compound & symmetry & method & result \\
\hline
Mn5 O6 & C2/m & r2SCAN & unit cell volume (Z = 2) 237.6 Å³ \\
Sr2Ag & Pnnm & HISS & unit cell volume 273.0 Å³; number of atoms in the cell 6 \\
CaPdAgSi2 & I-4m2 & N12 & unit cell volume (10 atoms) 174.5 Å³; volume per atom 17.45 Å³ \\
WNi2 & P6/mmm & MEAM (force field) & unit cell volume (Z = 1) 35.40 Å³ \\
B4 Co11 Lu3 & P6/mmm & r2SCAN & unit cell volume 206.6 Å³; number of atoms in the cell 18 \\
Pd4Ni2Ge3 & Amm2 & r2SCAN & unit cell volume (Z = 2) 251.7 Å³ \\
Ca2HfZrSb4 & P2/m & PBEsol & unit cell volume (8 atoms) 216.2 Å³; volume per atom 27.03 Å³ \\
Li1 S2 Y1 & I41/amd & HSE06 & unit cell volume (Z = 4) 326.4 Å³ \\
Fe1 Ni5 & P-3m1 & PBE & unit cell volume (Z = 1) 66.10 Å³ \\
C2 Sb1 Te1 Ti4 & P-6m2 & rVV10 & unit cell volume 123.9 Å³; number of atoms in the cell 8 \\
Bi2 O3 & Pbcn & HSE06 & unit cell volume (Z = 4) 370.2 Å³; volume per atom 18.51 Å³ \\
RbAlO2 & I-42d & r2SCAN+rVV10 & unit cell volume 244.2 Å³; number of formula units Z 4 \\
CuHg2InTe4 & Pmn21 & r2SCAN+rVV10 & unit cell volume 517.4 Å³; number of atoms in the cell 16; volume per atom 32.34 Å³ \\
Dy2O2S & P-3m1 & r2SCAN & unit cell volume 82.33 Å³; number of atoms in the cell 5; volume per atom 16.47 Å³ \\
Mn2NiCuSb2 & R3m & r2SCAN & unit cell volume (hexagonal axes, Z = 3) 322.6 Å³; volume per atom 17.92 Å³ \\
Ag2 Br6 Pd1 & P-31c & r2SCAN & unit cell volume (18 atoms) 479.9 Å³; volume per atom 26.66 Å³ \\
Ge2 Hf1 Ta3 & P4mm & PBE & unit cell volume (Z = 1) 107.4 Å³ \\
C1 Co3 Fe3 Ga2 & P4mm & PET-OMat-S (machine-learned potential) & unit cell volume 100.2 Å³; number of formula units Z 1 \\
Ge1 La4 P2 & Cmcm & r2SCAN+rVV10 & unit cell volume 838.3 Å³; number of atoms in the cell 28 \\
NiFeCl6 & C2/m & r2SCAN+U+rVV10 & unit cell volume (Z = 2) 361.3 Å³; volume per atom 22.58 Å³ \\
Co2 Ge2 Ni1 & R3m & AM05 & unit cell volume (hexagonal axes, Z = 3) 174.6 Å³ \\
Ta3WSe2S6 & Imm2 & rev-vdW-DF2 & unit cell volume (Z = 2) 467.5 Å³ \\
In1 Ir1 Mg1 Zr1 & F-43m & PET-OMat-S (machine-learned potential) & unit cell volume 291.1 Å³; number of atoms in the cell 16 \\
B2 AgCl & - & LDA & unit cell volume 35.22 Å³; number of formula units Z 1; volume per atom 17.61 Å³ \\
Al6 Cu1 Ru2 & C2/c & PBEsol & unit cell volume 588.2 Å³; number of atoms in the cell 36 \\
S1 Sc1 Te1 & Cmcm & r2SCAN+rVV10 & unit cell volume 299.2 Å³; number of formula units Z 4 \\
Fe4 La1 Sn2 & P42/mnm & PBE & unit cell volume (14 atoms) 261.2 Å³ \\
low-BaSi2O5 & - & r2SCAN & unit cell volume (Z = 4) 483.5 Å³ \\
NaY2CuS4 & Cmcm & r2SCAN+rVV10 & unit cell volume 681.0 Å³; number of atoms in the cell 32; volume per atom 21.28 Å³ \\
Co4 Ni1 S8 V1 & R3m & PET-OMat-S (machine-learned potential) & unit cell volume (hexagonal axes, 42 atoms) 623.4 Å³ \\
Hf1 P2 V3 & I4mm & MS-B86bl & unit cell volume 167.6 Å³; number of atoms in the cell 12 \\
Ag1 In1 S2 & C2/m & r2SCAN & unit cell volume 192.2 Å³; number of formula units Z 2 \\